First-principles data

According to r2SCAN with spin–orbit coupling, p-type transport in Y2Si3O3N4 [P-421m, #113] has a Seebeck coefficient at 600 K and a carrier concentration of 1e+18 cm⁻³ of 668 uV/K, a Seebeck coefficient at 600 K and a carrier concentration of 1e+19 cm⁻³ of 470 uV/K, a Seebeck coefficient at 600 K and a carrier concentration of 1e+20 cm⁻³ of 276 uV/K and a Seebeck coefficient at 600 K and a carrier concentration of 1e+21 cm⁻³ of 107 uV/K.